Task: estimate the WC result for Hf2GaN (P63/mmc) (+0.5% uniaxial strain along [1-100]).
Answer: N(E) within ~0.2 eV of E_F 0.302 states/eV per atom